r²SCAN+rVV10 run on Rb₂GeTe₃ (space group C2/m, monoclinic) finished: energy above the convex hull = 23 meV atom⁻¹, cohesive energy per atom = 2.95 eV/atom, mass density = 4.24 g/cm³, ΔH_f (incl. SOC) = -0.746 eV/atom
r²SCAN run on MgSnO3 (space group I4/mcm) finished: energy above the convex hull = 369 meV atom⁻¹, cohesive energy per atom = 4.65 eV/atom, mass density = 5.38 g/cm³, ΔH_f (incl. SOC) = -1.945 eV/atom
r²SCAN run on NaCaF₃ (space group Pnma, orthorhombic) finished: energy above the convex hull = 70 meV atom⁻¹, cohesive energy per atom = 4.82 eV/atom, mass density = 2.80 g/cm³
r²SCAN run on Ba₃Sc₂Ge₄O₁₄ (space group C2, monoclinic) finished: energy above the convex hull = 1 meV atom⁻¹, cohesive energy per atom = 5.74 eV/atom, mass density = 4.94 g/cm³